DFT results

Within r²SCAN+rVV10, RuSiSe (No. 31) is found to have a magnetic moment per formula unit of 0.00 μB.
MgScSi (No. 63) was studied in r²SCAN, where its magnetic moment per formula unit equals 0.00 μB.
Within r²SCAN, Ni3TiY2 (No. 166) is found to have a magnetic moment per formula unit of 0.00 μB.
IrCrAlO6 (No. 102) was studied in r²SCAN+U, where its magnetic moment per formula unit equals 0.00 μB.